{"formula": "LaAl2Ge2", "sg": "P-3m1", "case": "-2% uniaxial strain along [0001]", "xc": "DFT-PBEsol", "room-temperature resistivity [μΩ-cm]": 21.5}
{"formula": "hexagonal SbNbS4", "sg": "P-6m2", "case": "Ti_Nb center, 1-in-4 replacement", "xc": "DFT-PBE", "remark": "doubtful: it includes the strain energy of another functional's geometry", "ΔE_sub [eV]": -0.17}
{"formula": "rhombohedral Sb", "case": "+2% biaxial strain parallel to (10-10), zero out-of-plane strain", "xc": "DFT-r2SCAN", "mean ρ_0 × λ over crystal directions [10⁻¹⁶ Ω m²]": 120.0, "ΔE vs. the undeformed cell [meV per atom]": 6.335, "direction-averaged in-plane stress σ_ip (positive for tension) [GPa]": 1.470}
{"formula": "tetragonal MgVMnH6", "sg": "P4/nmm", "xc": "DFT-r2SCAN", "crystallographic density D_x [g/cm3]": 3.70, "E_compound − E_competing phases [meV per atom]": 67, "cohesive energy of the solid [eV per atom]": 2.78, "Fermi-level density of states [per eV per atom]": 0.29}
{"formula": "As2O3", "sg": "P321", "xc": "r2SCAN+D4", "computed minimum direct energy gap [eV]": 3.99, "measured": "As2O3 (monoclinic, P21/c): band gap = 4.0 eV"}
{"formula": "monoclinic Na3Mn2CrO6", "sg": "C2/m", "xc": "r2SCAN+U+rVV10", "crystallographic density D_x [g/cm3]": 4.36, "E_compound − E_competing phases [meV per atom]": 27}
{"formula": "tetragonal YZnAsO", "sg": "P4/nmm", "case": "temperature: 300", "xc": "DFT-PBEsol", "phonon thermal conductivity κ_ph in the best heat-conducting direction at 300 K (Boltzmann transport, PBEsol functional) [W/m-K]": 5.92, "phonon thermal conductivity κ_ph in the direction of poorest heat conduction at 300 K calculated with PBEsol [W/m-K]": 2.85, "lattice thermal conductivity anisotropy ratio (max/min) at 300 K in PBEsol": 2.1, "directionally averaged isotopically pure lattice thermal conductivity κ_lat at 300 K from the Boltzmann transport equation with the PBEsol functional [W/m-K]": 4.92, "phonon ⟨Γ/ω⟩ at 300 K (PBEsol, BTE) [%]": 2.5, "coherence fraction κ_C/κ_L at 300 K (PBEsol, BTE) [%]": 3}
{"formula": "hexagonal NbSeS", "sg": "P63mc", "xc": "r2SCAN+rVV10", "computed band gap [eV]": 0.00}
{"formula": "GaAlSb2", "sg": "R3m", "case": "start: r²SCAN", "xc": "derived from G0W0 from r2SCAN", "computed G0W0 bandgap mismatch relative to a target of 0.95 eV [eV]": 0.25}
{"formula": "rhombohedral RbTaO3", "sg": "R-3", "xc": "r2SCAN+rVV10", "crystallographic density D_x [g/cm3]": 6.50, "E_compound − E_competing phases [meV per atom]": 11, "cohesive energy of the solid [eV per atom]": 6.40}
{"formula": "monoclinic Na3SbO4", "sg": "P2/c", "case": "NM calculation", "xc": "DFT-PBE", "crystallographic density D_x [g/cm3]": 4.14, "cohesive energy of the solid [eV per atom]": 3.93}
{"formula": "KF", "sg": "Fm-3m", "xc": "PBE0", "computed band gap [eV]": 9.14, "measured": "band gap = 11.0 eV"}
{"formula": "tetragonal Tl2MgF4", "sg": "I4/mmm", "xc": "DFT-r2SCAN", "remark": "without LO-TO splitting", "highest phonon wavenumber at q = 0 (without LO–TO splitting) [cm^-1]": 462}
{"formula": "wolframite InTaO4", "sg": "P2/c", "xc": "AM05", "electron effective mass m* [mₑ]": 1.00}
{"formula": "hexagonal ordered Rb0.75K0.25Te", "sg": "P-6m2", "xc": "DFT-HSE06", "computed band gap [eV]": 1.10}
{"formula": "MgPtTe", "sg": "F-43m", "xc": "DFT-r2SCAN", "r2SCAN resistivity of a square wire of width 8 nm at 300 K [μΩ-cm]": 105.9}
{"formula": "cubic Ni2ZnSn", "sg": "Fm-3m", "xc": "DFT-r2SCAN", "modulus of rigidity (G) [GPa]": 41, "Young's modulus E [GPa]": 112}
{"formula": "cubic TiIrP", "sg": "F-43m", "xc": "DFT-HSE06", "computed band gap [eV]": 1.83}
{"formula": "Nb3GaB4", "sg": "P-6m2", "xc": "DFT-r2SCAN", "E_form [eV per atom]": -0.73}
{"formula": "rhombohedral CaPbF6", "sg": "R-3", "xc": "DFT-PBE", "magnetic moment [μB per atom]": 0.00}
{"formula": "tetragonal KMn2Zn2As3", "sg": "P4mm", "xc": "DFT-HSE06", "computed minimum direct energy gap [eV]": 1.05, "crystallographic density D_x [g/cm3]": 4.58}
{"formula": "orthorhombic Zr2NbO2N3", "sg": "Cmcm", "xc": "DFT-r2SCAN", "crystallographic density D_x [g/cm3]": 5.28, "E_compound − E_competing phases [meV per atom]": 10, "cohesive energy of the solid [eV per atom]": 7.02}
{"formula": "monoclinic HfTaTe4", "sg": "C2/m", "xc": "r2SCAN+rVV10", "crystallographic density D_x [g/cm3]": 8.34, "E_compound − E_competing phases [meV per atom]": 21, "cohesive energy of the solid [eV per atom]": 4.86, "Fermi-level density of states [per eV per atom]": 0.29}
{"formula": "cubic ScCd", "sg": "Pm-3m", "case": "in the unit cell of AgCd", "xc": "DFT-r2SCAN", "electronic density of states near the Fermi level (within about 0.2 eV) [states/eV per atom]": 0.865, "mean carrier speed at the Fermi energy [10⁵ m/s]": 3.843, "orientationally averaged unscreened plasma frequency [eV]": 4.598, "mean ρ_0 × λ over crystal directions [10⁻¹⁶ Ω m²]": 10.69}
{"formula": "SnS2", "case": "2D sheet, 2L, θ = 180°, S atop Sn", "xc": "DFT (LDA)", "IP [eV]": 6.90}
{"formula": "rhombohedral ordered Mg0.5Zn0.5Se", "sg": "R3m", "case": "at 4.5 gigapascals", "xc": "DFT-PBEsol", "low-frequency dielectric constant": 8.2}
{"formula": "Hf2VN3", "sg": "P-3m1", "xc": "DFT-PBE", "remark": "doubtful", "electronic density of states near the Fermi level (within about 0.2 eV) [states/eV per atom]": 0.485}
{"formula": "CaYAgS3", "sg": "R3m", "xc": "DFT-r2SCAN", "E_form [eV per atom]": -1.83}
{"formula": "ThRh2Si2", "sg": "I4/mmm", "xc": "DFT-r2SCAN", "r2SCAN resistivity of a square wire of width 8 nm at 300 K [μΩ-cm]": 24.2}
{"formula": "tetragonal BeZnS2", "sg": "P-4m2", "xc": "PET-OMAD-S (machine-learned potential)", "atomic volume [Å³ per atom]": 16.6}
{"formula": "monoclinic ordered Hf0.4Zr0.6S2", "sg": "C2/m", "case": "2D sheet, 2 ML", "xc": "PET-OMAD-S+D3(BJ) (machine-learned potential)", "cleaving energy [J/m^2]": 0.71}
{"formula": "tetragonal CaPd2Ge2", "sg": "I4/mmm", "case": "wavelength: 633, thickness: 10", "xc": "DFT-PBEsol", "yellowness (b*)": 13, "chroma in the L*a*b* color space": 15, "solar absorptance α_s (flat surface) [%]": 39, "T_vis (daylight, 10 nm thick film) [%]": 49, "hyperbolic bandwidth [eV]": 0.00, "reflectance difference between polarizations at 633 nm [points]": 19}